At the r2SCAN+U level, hexagonal CsMnF3 shows a bulk over shear modulus of 2.16, a longitudinal sound speed of 4.34 km/s, a transverse sound speed of 2.33 km/s, a mean sound speed of 2.60 km/s, a Debye temperature of 301 K and a minimum lattice thermal conductivity of 0.76 W/(m K).
According to r2SCAN+U, α-LiVO(PO4) has a bulk over shear modulus of 1.73, a longitudinal sound speed of 6.96 km/s, a transverse sound speed of 3.98 km/s, a mean sound speed of 4.42 km/s, a Debye temperature of 599 K and a minimum lattice thermal conductivity of 1.7 W/(m K).
At the DFT (r2SCAN) level, orthorhombic CaMg2Se3 (space group No. 71) shows a bulk over shear modulus of 1.53, a longitudinal sound speed of 5.29 km/s, a transverse sound speed of 3.13 km/s, a mean sound speed of 3.46 km/s, a Debye temperature of 365 K and a minimum lattice thermal conductivity of 0.81 W/(m K).
At the DFT (r2SCAN) level, monoclinic Li5NbO5 (space group No. 15) shows a bulk over shear modulus of 1.74, a longitudinal sound speed of 6.89 km/s, a transverse sound speed of 3.93 km/s, a mean sound speed of 4.37 km/s, a Debye temperature of 598 K and a minimum lattice thermal conductivity of 1.7 W/(m K).